With r2SCAN shifted to the HSE06 gap, we obtain for Cd2RhNpO8 (space group Cmmm) a long-wavelength refractive index of 2.58, an ε_inf of 6.66, a n at 589 nm of 2.99, a long-wavelength birefringence of 0.741, a birefringence value (Δn) at λ = 589 nm of 1.153 and an optical absorption edge at 1 μm⁻¹ (direct transitions only) of 2.12 eV.